Mg3Sc2O6 (R3m, rhombohedral) was studied in DSH, where its calculated E_g^dir equals 6.438 eV.
Within HSE12, a sheet of germanium phosphide (GeP) (R3m, rhombohedral) (4-layer) (remark: doubtful) is found to have a surface electron affinity of 4.3 eV.